{"compound": "Cd0.3125Mg0.6875S0.125Te0.875/Hg0.625Mg0.375S0.25Te0.75 on CdTe(001)", "method": "HSE06 + spin-orbit coupling", "CBO (Hg0.625Mg0.375S0.25Te0.75 relative to Cd0.3125Mg0.6875S0.125Te0.875) [eV]": -1.141, "VBO (Cd0.3125Mg0.6875S0.125Te0.875 relative to Hg0.625Mg0.375S0.25Te0.75) [eV]": -0.381, "calculated E_g(Cd0.3125Mg0.6875S0.125Te0.875) [eV]": 2.112, "calculated E_g(Hg0.625Mg0.375S0.25Te0.75) [eV]": 0.591}
{"compound": "stannite SnHgCu2Se4(101) surface", "space_group": "I-42m", "system": "terminated by half a plane of Hg, with Se beneath", "method": "DFT (r2SCAN)", "isotropic surface stress f (tensile positive) [N/m]": -0.1}
{"compound": "Fe2RhSn", "space_group": "F-43m", "method": "DFT (r2SCAN)", "ΔE_f [eV atom⁻¹]": -0.14}
{"compound": "MgTi2O10P2", "space_group": "P21/c", "method": "DFT (r2SCAN)", "rms vibrational amplitude of magnesium along a single axis at T = 0 K [Å]": 0.051, "rms vibrational amplitude of titanium along a single axis at T = 0 K [Å]": 0.038, "rms vibrational amplitude of phosphorus along a single axis at T = 0 K [Å]": 0.038, "rms vibrational amplitude of oxygen along a single axis at T = 0 K [Å]": 0.057}